[r²SCAN with HSE06 band edges] paracelsian-type SrGa2Si2O8, Mg_Ga, Wyckoff 4e, x = 0.43, y = 0.07, z = 0.73: PL band width W(300 K) for electron capture by the 0 state = 0.80 eV
[r²SCAN] Cs2PdF4 [P4/mmm]: electron eff. mass (ab plane) = 3.8 m₀, m_e* along c = 31 m₀
[r²SCAN+rVV10] Pm-3m HoRh(111) on top of P6_3/mmc BN(0001): shortest interfacial contact distance = 2.28 Å, interface dipole (ID) = 0.867 eV
[r²SCAN+rVV10 with HSE06 band edges] R-3m Ca2PI(0001)/Fd-3m La2Zr2O7(110): valence band step from La2Zr2O7 to Ca2PI = 0.99 eV, conduction band step from La2Zr2O7 to Ca2PI = -2.23 eV
[r²SCAN+U] nickel rhodite [Imma]: bulk modulus B_0 = 192 GPa
[r²SCAN+rVV10] Pm-3m HfIr3(100) on C2/m Lu2Si2O7(110) (remark: this method failed a lab check: work of separation): work of interfacial separation = 1.64 J/m²
[r²SCAN] PaNi [Cmcm]: V/N = 18.3 A^3/atom
[r²SCAN] Zr3NiPd3As4 [Pm]: zirconium 4d density of states at the Fermi energy per eV per zirconium atom = 0.25, nickel 3d density of states at the Fermi energy per eV per nickel atom = 0.19, palladium 4d density of states at the Fermi energy per eV per palladium atom = 0.071, arsenic 4s density of states at the Fermi energy per eV per arsenic atom = 0.004, arsenic 4p density of states at the Fermi energy per eV per arsenic atom = 0.069